First-principles data

r2SCAN+rVV10 gives Rb3Ag2Br7 (I4/mmm, #139) an Ag–Br nearest-neighbor distance of 2.66 Å and a Rb–Br nearest-neighbor distance of 3.38 Å. r2SCAN+rVV10 predicts that Tl2Pb3NpSe6 (C2/m, #12) has a Np–Se nearest-neighbor distance of 2.83 Å, a Pb–Se nearest-neighbor distance of 2.94 Å and a Tl–Se nearest-neighbor distance of 3.16 Å. r2SCAN+U predicts that KCuAlF6 (Pnma) has an Al–F nearest-neighbor distance of 1.79 Å, a Cu–F nearest-neighbor distance of 1.88 Å and a K–F nearest-neighbor distance of 2.79 Å. DFT (r2SCAN) predicts that Sc2W4Ge3C3 (C2/c, #15) has a W–C nearest-neighbor distance of 2.09 Å, a Sc–C nearest-neighbor distance of 2.28 Å and a W–Ge nearest-neighbor distance of 2.71 Å. r2SCAN+rVV10 gives Ta2Se3S (P-1, #2) a Ta–S nearest-neighbor distance of 2.46 Å and a Ta–Se nearest-neighbor distance of 2.58 Å. DFT (r2SCAN) predicts that Sc3Pt2AuIn3 (P-62m, #189) has an Au–In nearest-neighbor distance of 2.77 Å, a Pt–In nearest-neighbor distance of 2.78 Å and a Sc–Pt nearest-neighbor distance of 2.92 Å. r2SCAN+rVV10 gives K3InBi2 (Ibam, #72) an In–Bi nearest-neighbor distance of 2.99 Å and a K–Bi nearest-neighbor distance of 3.53 Å. DFT (r2SCAN) predicts that Sc5GaSb3 (Pnma) has a Sc–Ga nearest-neighbor distance of 2.75 Å and a Sc–Sb nearest-neighbor distance of 2.92 Å. r2SCAN+rVV10 gives Rb3Pu3VS8 (R-3m, #166) a V–S nearest-neighbor distance of 2.53 Å, a Pu–S nearest-neighbor distance of 2.75 Å and a Rb–S nearest-neighbor distance of 3.27 Å. DFT (r2SCAN) gives Sr3Zn2Ga2 (C2/m) a shortest Ga–Ga distance of 2.58 Å, a Zn–Ga nearest-neighbor distance of 2.60 Å, a Sr–Zn nearest-neighbor distance of 3.24 Å and a Sr–Ga nearest-neighbor distance of 3.26 Å. r2SCAN+rVV10 gives C11H8Fe2O8S3 (P-1) a H–C nearest-neighbor distance of 1.09 Å, a C–O nearest-neighbor distance of 1.14 Å, a C–S nearest-neighbor distance of 1.67 Å and a Fe–C nearest-neighbor distance of 1.75 Å. r2SCAN+U+rVV10 predicts that CsBiCuBr6 (P1, #1) has a Cu–Br nearest-neighbor distance of 2.43 Å, a Bi–Br nearest-neighbor distance of 2.72 Å and a Cs–Br nearest-neighbor distance of 3.72 Å. r2SCAN+rVV10 predicts that KCuZrTe2Se (Cmcm, #63) has a Cu–Se nearest-neighbor distance of 2.45 Å, a Cu–Te nearest-neighbor distance of 2.57 Å, a Zr–Se nearest-neighbor distance of 2.76 Å and a K–Se nearest-neighbor distance of 3.33 Å. DFT (r2SCAN) gives Ni2Cu3Al3 (P-1) a Ni–Al nearest-neighbor distance of 2.41 Å, a Ni–Cu nearest-neighbor distance of 2.49 Å and a Cu–Al nearest-neighbor distance of 2.50 Å. r2SCAN+rVV10 gives C10H7Cl2NO (P-1, #2) a C–H nearest-neighbor distance of 1.08 Å, a C–N nearest-neighbor distance of 1.30 Å, a C–O nearest-neighbor distance of 1.35 Å, a shortest C–C distance of 1.36 Å and a C–Cl nearest-neighbor distance of 1.73 Å. DFT (r2SCAN) predicts that Cs4I2O9 (P63/mmc) has an I–O nearest-neighbor distance of 1.81 Å and a Cs–O nearest-neighbor distance of 2.87 Å. DFT (r2SCAN) predicts that γ-Ag5Cd8 has an Ag–Cd nearest-neighbor distance of 2.85 Å. DFT (r2SCAN) gives Sc6Mg2ON (Fm-3m) a Sc–N nearest-neighbor distance of 2.23 Å, a Sc–O nearest-neighbor distance of 2.27 Å and a Sc–Mg nearest-neighbor distance of 3.18 Å. DFT (r2SCAN) predicts that Sr2CuSi3 (Fmmm, #69) has a Cu–Si nearest-neighbor distance of 2.34 Å and a Sr–Si nearest-neighbor distance of 3.30 Å. r2SCAN+rVV10 gives RbLiHfSe3 (Cmcm) a Li–Se nearest-neighbor distance of 2.43 Å, a Hf–Se nearest-neighbor distance of 2.70 Å and a Rb–Se nearest-neighbor distance of 3.40 Å. DFT (r2SCAN) predicts that Ti3Pd4Al2 (C2/m, #12) has a Pd–Al nearest-neighbor distance of 2.63 Å and a Ti–Pd nearest-neighbor distance of 2.64 Å. DFT (r2SCAN) predicts that LaZn7 (Immm) has a shortest Zn–Zn distance of 2.43 Å and a La–Zn nearest-neighbor distance of 3.18 Å. DFT (r2SCAN) gives Sc2Rh3Ir3B4 (P2/m, #10) a Rh–B nearest-neighbor distance of 2.15 Å, an Ir–B nearest-neighbor distance of 2.16 Å and a shortest Sc–Sc distance of 2.91 Å. DFT (r2SCAN) predicts that TiPdAu4 (P21/m, #11) has a Ti–Au nearest-neighbor distance of 2.73 Å, a Pd–Au nearest-neighbor distance of 2.81 Å and a shortest Au–Au distance of 2.82 Å.